Sc₂SiC [C2/c] was studied in DFT (r2SCAN), where its unit cell volume equals 798.7 Å³ and its number of formula units Z equals 12. Within DFT (LDA), monoclinic HfO₂ is found to have a unit cell volume of 133.4 Å³ and a number of formula units Z of 4. Mo₂RhCo [Pmmm] was studied in DFT-PBEsol, where its cell volume equals 53.71 Å³ and its number of atoms in the cell equals 4. Within DFT-PBEsol, Zr₂GaS₄ [P2/m] is found to have a conventional cell volume (Z = 1) of 158.0 Å³. KAgO₂ [Pmmm] was studied in hybrid DFT (HSE06), where its cell volume equals 64.32 Å³ and its number of atoms in the cell equals 4. Within PET-OMat-S (machine-learned potential), Mg2Cu2SnSb [Pmn21] is found to have a volume of the conventional unit cell (12 atoms) of 241.4 Å³. RbZr5Ta2N8 [R-3m] was studied in DFT (r2SCAN), where its unit-cell volume (hexagonal axes, Z = 3) equals 600.5 Å³. NbTi₃Si₂Ge₂ [Pmm2] was studied in DFT (r2SCAN), where its unit cell volume equals 125.8 Å³, its number of atoms in the cell equals 8 and its volume per atom equals 15.73 Å³.